Calculated properties

Within r2SCAN+rVV10, orthorhombic CuAuAl₂Te₄ (space group Pmn2₁) is found to have an electron effective mass along [100] of 0.13 m_0, a me* along c of 0.17 m_0 and a me*[010] of 0.20 m_0.
tetragonal AgIn₅Se₄S₄ (space group P4̄2m) was studied in r2SCAN+rVV10, where its effective mass of electrons in the (001) plane equals 0.17 m_0 and its me* along c equals 0.18 m_0.
Within r2SCAN+U+rVV10, monoclinic TlSrMnBr₅ (space group C2/c) is found to have a conduction-band effective mass at 8° from [101] of 1.1 m_0, a conduction-band effective mass at 14° from [101̄] of 1.5 m_0 and a me*[010] of 4.5 m_0.
Within r²SCAN, tetragonal K₃Mg₂F₇ (space group I4/mmm) is found to have an effective mass of electrons in the (001) plane of 0.57 m_0 and a me* along c of 0.79 m_0.
monoclinic NaGeVS₃ (space group P2₁/m) was studied in r2SCAN+rVV10, where its electron effective mass at 6° from the normal to the ab plane equals 2.6 m_0, its me*[010] equals 3.5 m_0 and its electron m* at 6° relative to the a axis equals 15 m_0.
Within r²SCAN, trigonal InRhTeO₆ (space group P3̄1c) is found to have an effective mass of electrons in the (001) plane of 0.41 m_0 and a me* along c of 0.34 m_0.
rhombohedral Ba₂CaC₆O₆N₆ (space group R3̄) was studied in r²SCAN, where its effective mass of electrons in the (001) plane equals 3.2 m_0 and its me* along c equals 3.5 m_0.
Within r2SCAN+rVV10, triclinic PtS₆Br₂ (space group P1̄) is found to have a conduction-band effective mass at 16° from [11̄0] of 0.46 m_0, a conduction-band effective mass at 12° from [111̄] of 3.7 m_0 and a conduction-band effective mass at 22° from [101] of 10 m_0.
orthorhombic K₂LiPSe₄ (space group Fddd) was studied in r2SCAN+rVV10, where its electron effective mass along [100] equals 1.2 m_0, its me* along c equals 1.4 m_0 and its me*[010] equals 1.6 m_0.
orthorhombic C₇H₆NNaO₃S₂ (space group P2₁2₁2₁) was studied in r2SCAN+rVV10, where its me*[010] equals 2.9 m_0 and its electron effective mass along [100] equals 10 m_0.
monoclinic Ca₃Ti₅O₁₂ (space group C2/c) was studied in r2SCAN+U, where its electron effective mass at 9° from the c axis equals 4.7 m_0, its me*[010] equals 8.1 m_0 and its CB effective mass me* at 9° from the a* direction equals 9.5 m_0.
monoclinic PdN₂F₃ (space group C2/m) was studied in r2SCAN+rVV10, where its me*[010] equals 1.2 m_0, its electron effective mass at 3° from the normal to the ab plane equals 16 m_0 and its electron m* at 3° relative to the a axis equals 39 m_0.
monoclinic Sr₃CeTh₂P₆ (space group C2/m) was studied in r2SCAN+rVV10, where its electron effective mass at 6° from the normal to the ab plane equals 24 m_0, its me*[010] equals 27 m_0 and its electron m* at 6° relative to the a axis equals 31 m_0.
RaZr(AsO4)2 (space group C2/m) was studied in r²SCAN, where its me*[010] equals 0.63 m_0, its electron effective mass along [100] equals 1.1 m_0 and its electron effective mass perpendicular to the ab plane equals 50 m_0.
Within r2SCAN+U+rVV10, BaMnCl4 (space group I41/amd) is found to have an effective mass of electrons in the (001) plane of 3.4 m_0 and a me* along c of 2.1 m_0.
Within r²SCAN, monoclinic NaCdZr₂F₁₁ (space group C2/m) is found to have a me* along c of 1.9 m_0.